Simulation summary

Electrons in Hf2SeS3 (space group P-3m1) was studied in r²SCAN with spin–orbit coupling (remark: The undoped crystal's own electrons and holes change the coefficient by 10 μV/K or more up to 10¹⁸ per cm³ at 900 K, and the second set's often at heavier doping and lower temperature too. Those values hang on the gap, and on giving electrons and holes the same relaxation time. r2SCAN usually makes a gap too narrow. HSE06 gives these bands a gap of 1.44 eV), where its thermoelectric power at 300 K and a carrier density of 1e+18 cm⁻³ equals -431 uV/K, its thermoelectric power at 300 K and a carrier density of 1e+19 cm⁻³ equals -240 uV/K, its thermoelectric power at 300 K and a carrier density of 1e+20 cm⁻³ equals -100 uV/K and its thermoelectric power at 300 K and a carrier density of 1e+21 cm⁻³ equals -75 uV/K.
Within r2SCAN, SrFe2ZrO6 (space group Pmn21) (remark: not the ground state; doubtful: it includes the strain energy of another functional's geometry) is found to have an enthalpy of formation of -2.51 eV/atom.
Hg2Zn2TeSe3 (space group C2, no. 5) was studied in Boltzmann equation in r²SCAN+rVV10, where its fractional contribution of intermode tunnelling to κph at T = 300 K from the phonon Boltzmann equation in r2SCAN equals 12.69 %, its lattice thermal conductivity anisotropy ratio κ_max/κ_min at 300 K (BTE, r2SCAN) equals 1.16, its lowest directional κL at 300 K (r2SCAN, phonon BTE) equals 0.74 W m⁻¹ K⁻¹, its average frequency-normalised phonon linewidth at 300 K (Boltzmann transport, r2SCAN) equals 5.08 % and its average κL at 300 K (BTE, r2SCAN) equals 0.81 W m⁻¹ K⁻¹.
Na3Ba2SrBiSb2 (space group Amm2, no. 38) was studied in r²SCAN+rVV10, where its average Bader volume per Na atom equals 11.0 Å3, its average Bader volume per Ba atom equals 31.9 Å3, its average Bader volume per Sr atom equals 23.6 Å3, its average Bader volume per Bi atom equals 68.2 Å3 and its average Bader volume per Sb atom equals 59.5 Å3.
Dy2Ir3Ge5 (space group Ibam, no. 72) was studied in r2SCAN, where its real part of the relative permittivity at 633 nm equals 5.3 and its imaginary dielectric function ε2(633 nm) equals 13.
Within r2SCAN, KTl3Mo2O8 (space group P-3m1, no. 164) is found to have a volume of 19.3 A^3/atom.
Within PBEsol, MgCu2ZrTe4 (space group I-42m, no. 121) is found to have a lowest q = 0 optical phonon frequency ν_opt (minus sign if imaginary) of 38.54 1/cm.
Within r2SCAN, inverse perovskite Ti3InC is found to have a bulk modulus B0 of 157 GPa.